Calculated properties

a (210)-oriented BaCu2Te2 surface (#62) was studied in DFT (r2SCAN), where its surface formation energy equals 0.41 J/m².
a (10-11)-oriented Ba3W2O9 surface (#167) (O (out of BaO2) termination above BaO (out of BaO2) and O) was studied in DFT (r2SCAN), where its surface formation energy equals 0.74 J/m².
The (11-20) surface of LaAuCu2 (R3m) (4.3 Å film) was studied in MACE-MPA-0 (machine-learned potential), where its surface formation energy equals 0.92 J/m².
a (211)-oriented SrIr4In2Ge4 surface (#121) was studied in DFT (r2SCAN) (remark: may be polar), where its surface formation energy equals 1.40 J/m².
a (100)-oriented NaLaRh2O6 surface (#31) was studied in DFT (r2SCAN), where its surface formation energy equals 1.23 J/m².
Within DFT (r2SCAN), the (211) surface of Fe2TiSb (Fm-3m) is found to have a surface formation energy of 1.60 J/m².
Within DFT (r2SCAN), the (212) surface of Cr2NbO3 (P4/mmm) is found to have a surface formation energy of 1.72 J/m².
a (110)-oriented Ca3YZn4 surface (#123) was studied in DFT (r2SCAN), where its surface formation energy equals 0.83 J/m².
a (110)-oriented silicon phosphide surface (#84) was studied in DFT (r2SCAN), where its surface formation energy equals 0.63 J/m².
a (0001)-oriented Na2Ta3S6 surface (#155) (alternative termination) was studied in DFT (r2SCAN), where its surface formation energy equals 0.77 J/m².
Within DFT (r2SCAN), a (20-1)-oriented Mn3Au11 surface (#12) (half a layer of Au termination above Au, Au, Au and Mn) is found to have a surface formation energy of 1.19 J/m².
Within DFT (r2SCAN), the (111) surface of Cu3In2GaSe6 (C2) is found to have a surface formation energy of 0.44 J/m².
Within DFT (r2SCAN), a (110)-oriented zinc orthoborate surface (#2) (ZnO termination above ZnO2) is found to have a surface formation energy of 0.54 J/m².
Within DFT (r2SCAN), a (110)-oriented strontium chromium rhenium oxide surface (#225) (half a layer of O termination above Sr2CrReO2) is found to have a surface formation energy of 1.48 J/m².
Within DFT (r2SCAN), a (0001)-oriented Rb2MgZn2Si2H12 surface (#166) is found to have a surface formation energy of 0.01 J/m².
a (100)-oriented C15 TaV2 surface (half a layer of V termination above Ta) was studied in DFT (r2SCAN), where its surface formation energy equals 2.95 J/m².
a (100)-oriented Rb2AuCuTe2 surface (#12) (8.0 Å thick) was studied in DFT (LDA) (remark: doubtful: it includes the strain energy of another functional's geometry), where its surface formation energy equals 0.10 J/m².
a (110)-oriented CsCl-type GdCd surface (#221) (GdCd termination above GdCd) was studied in DFT (r2SCAN), where its surface formation energy equals 0.96 J/m².
a (010)-oriented ordered In0.5Ga0.5As0.75Sb0.25 surface (#8) (6.3 Å thick) was studied in DFT-PBEsol, where its surface formation energy equals 0.52 J/m².
a (010)-oriented Bi3GaS6 surface (#36) (2 S termination above S) was studied in r²SCAN+rVV10, where its surface formation energy equals 0.61 J/m².
a (131)-oriented V2FePt3 surface (#65) (V2FePt3 termination above V2FePt3) was studied in DFT (r2SCAN), where its surface formation energy equals 2.09 J/m².
Within DFT (r2SCAN), the (021) surface of Ca2Rh3Si5 (C2/c) is found to have a surface formation energy of 1.37 J/m².
a (10-14)-oriented SrNi2Si surface (#166) (nonmagnetic calculation) was studied in DFT (r2SCAN), where its surface formation energy equals 1.22 J/m².
a (010)-oriented Rb6Cr2Se7 surface (#5) was studied in r²SCAN+rVV10 (remark: may be polar), where its surface formation energy equals 0.30 J/m².
The (10-10) surface of ScIrSn (P-62m) (13.0 Å film) was studied in r²SCAN+D3(BJ), where its surface formation energy equals 1.93 J/m².
a (311)-oriented Ba6CeO8 surface (#225) was studied in DFT (r2SCAN), where its surface formation energy equals 0.71 J/m².
a (112)-oriented CeCoIn5 surface (#123) (2 In termination above CeCoIn) was studied in DFT (r2SCAN), where its surface formation energy equals 0.86 J/m².
Within DFT-PBEsol, a (10-11)-oriented La3Ge2 surface (#148) is found to have a surface formation energy of 0.85 J/m².
Within hybrid DFT (HSE06), a (100)-oriented Mg2ScZn surface (#139) (6.8 Å thick) (remark: doubtful: it includes the strain energy of another functional's geometry) is found to have a surface formation energy of 1.12 J/m².
a (0001)-oriented CoSn-type PtTl surface was studied in DFT (r2SCAN), where its surface formation energy equals 0.57 J/m².
a (010)-oriented ordered W0.5Mo0.5 surface (#65) was studied in DFT (r2SCAN), where its surface formation energy equals 3.27 J/m².
Within r²SCAN+rVV10, a (10-12)-oriented BaAuAs surface (#194) (AuAs termination above 2 Ba) is found to have a surface formation energy of 0.77 J/m².